First-principles data

Calculations on MgCd₂Te₃ [P-3m1, #164] with PBEsol yield a calculated E_g of 0.00 eV.

Calculations on SrPd₂Ag₄ [I4/mmm, #139] with r2SCAN yield an imaginary dielectric function ε_2 (interband only) at 3 eV of 8.0 and an imaginary dielectric function ε_2 (interband only) at 5 eV of 3.8.

Calculations on interstitial As in CuAu-ordered InAlAs2 [P-4m2] with r2SCAN+rVV10 with HSE06 band edges yield a number of unpaired electrons (q = +1) of 0.00, a number of unpaired electrons (q = 0) of 1 and a number of unpaired electrons (q = -1) of 0.00.

Calculations on Sc4SbAsSe2 [P2/m] with r2SCAN yield a 3d-projected local density of states at the Fermi level per eV per scandium atom of 0.80, a 5s-projected local density of states at the Fermi level per eV per antimony atom of 0.003, a 5p-projected local density of states at the Fermi level per eV per antimony atom of 0.10, a 4s-projected local density of states at the Fermi level per eV per arsenic atom of 0.004, a 4p-projected local density of states at the Fermi level per eV per arsenic atom of 0.060 and a 4p-projected local density of states at the Fermi level per eV per selenium atom of 0.065.

Calculations on ZrCuSiAs-type CeCuOSe (on the lattice of CeCuOTe) with MACE-MPA-0 (machine-learned potential) (remark: without LO-TO splitting) yield a highest optical phonon frequency at Γ of 337 cm-1.

Calculations on the (102) surface of Cu[B(OH)4]Cl [P4/n] (ending in Cl (out of Cu2O2H2Cl2) over H (out of OH), O (out of BO), half a plane of H, half a plane of H, O, B (out of BO), O (out of OH), Cu2O2H2Cl (out of Cu2O2H2Cl2) and OH) with r2SCAN yield a surface relaxation Δz of the outer Cl atoms (relative to the slab center, outward positive) of -0.55 Å.

Calculations on Sr4Sn4O11 [Pm] with r2SCAN + spin-orbit coupling (remark: The undoped crystal's own electrons and holes change the coefficient by 10 μV/K or more up to 10¹⁹ per cm³ at 600 K and up to 10²⁰ at 900 K, and the second set's often at heavier doping and lower temperature too. Those values, of which some even have their sign reversed, hang on the gap, and on giving electrons and holes the same relaxation time. r2SCAN usually makes a gap too narrow. HSE06 gives these bands a gap of 0.64 eV) yield an undoped electrical conductivity over relaxation time along the third principal axis at 300 K of 0.0034 ×10¹⁸ per Ω m s, an undoped electrical conductivity over relaxation time along the third principal axis at 600 K of 0.18 ×10¹⁸ per Ω m s and an undoped electrical conductivity over relaxation time along the third principal axis at 900 K of 0.82 ×10¹⁸ per Ω m s.

With r2SCAN, we obtain for Sc₃ZrRh [C2/m, #12] an average QTAIM atomic volume of Sc of 14.2 Å3, an average QTAIM atomic volume of Zr of 32.2 Å3 and an average QTAIM atomic volume of Rh of 30.0 Å3.

With r2SCAN+rVV10, we obtain for C₂₂H₂₆N₄O₄ [P-1, #2] an elastic tensor component C44 of 4.9 GPa, an elastic tensor component C55 of 20.3 GPa, an elastic tensor component C66 of 3.4 GPa, an elastic tensor component C14 of 2.3 GPa, an elastic tensor component C15 of -10.7 GPa and an elastic tensor component C16 of -2.8 GPa.

Calculations on K₃Sc₂CrSe₆ [C2/m, #12] with r2SCAN+rVV10 yield a convex hull distance ΔE_hull of 19 meV/atom, a cohesive energy of the solid of 4.22 eV per atom and a mass density of 4.08 g/cm^3.

With r2SCAN, we obtain for Ba₂AuZnSn₂ [P-6m2, #187] an E_f of -0.71 eV per atom.

With r2SCAN+rVV10 shifted to the HSE06 gap, we obtain for C14H18Cl2N2PdS2 [P21/c] a calculated absorption edge offset above E_g of 0.08 eV, an E_onset (direct absorption, α = 10/μm) of 2.71 eV, a coefficient of direct absorption for 589 nm light of 0.00 per μm and a photovoltaic efficiency limit of a 0.5 μm film from direct optical transitions of 6.3 %.